Computed values

Q: What does LDA give for B1 CdO?
A: The cell volume V is 100.5 Å³ and the number of formula units Z is 4.

Task: estimate the r2SCANh result for CaLu2ZrN4 [Cmmm].
Answer: volume of the conventional unit cell 212.3 Å³ and number of formula units Z 2

Q: What does PET-MAD-S 1.6 (machine-learned potential) give for BaYF5 [Immm]?
A: The volume of the unit cell (14 atoms) is 303.4 Å³.

Task: estimate the r2SCAN result for BaSr2Al3Sn3H3 [R3].
Answer: unit-cell volume (hexagonal axes, 36 atoms) 833.7 Å³